DFT-r2SCAN run on tetragonal NiPd₃ (space group P4/mmm, no. 123) finished: cell volume (Z = 1) = 55.80 Å³
SCAN run on cubic Pt₃Si (space group Pm3̄m, no. 221) finished: cell volume = 56.42 Å³, number of formula units Z = 1